r²SCAN gives WMoSSe3 in P3m1 a calculated band gap of 0.78 eV. r²SCAN predicts that ReAl in Pm-3m has a net moment of 0.00 μB/atom. r²SCAN predicts that CsLiTe in Cmce has a density of 3.78 g/cm³, an energy above competing phases of 27 meV/atom and a cohesive energy of 2.74 eV/atom. r²SCAN gives Mn2Be3Si in R-3m, no. 166 a bulk modulus of 105 GPa.